* RuIr2Co (I4/mmm), (100) surface, 5.6 Å film: PBEsol+DMFT electronic heat capacity coefficient 16.356 mJ/(mol K²)
* CaAu<sub>3</sub>Ni<sub>2</sub> (P6/mmm, No. 191): PBEsol+DMFT electronic heat capacity coefficient 24.552 mJ/(mol K²)
* DyRh₂Si₂ (I4/mmm), (100)-oriented surface, film thickness 4.0 Å: PBEsol+DMFT electronic heat capacity coefficient 9.760 mJ/(mol K²)
* CoNi5 (P-62m), +1% biaxial strain in the (0001) plane: PBEsol+DMFT electronic heat capacity coefficient 148.62 mJ/(mol K²)
* BaSrNiSbO<sub>6</sub> (F-43m, No. 216): PBEsol+DMFT electronic heat capacity coefficient 10.42 mJ/(mol K²)
* ScRh<sub>2</sub>Si<sub>2</sub> (I4/mmm, No. 139): PBEsol+DMFT electronic heat capacity coefficient 5.615 mJ/(mol K²)
* Cu3MoN4 (Pmn21): PBEsol+DMFT electronic heat capacity coefficient 14.784 mJ/(mol K²)
* CoNi<sub>3</sub>Se<sub>4</sub> (P-43m, No. 215), -1.5% biaxial strain in the (110) plane: PBEsol+DMFT electronic heat capacity coefficient 31.688 mJ/(mol K²)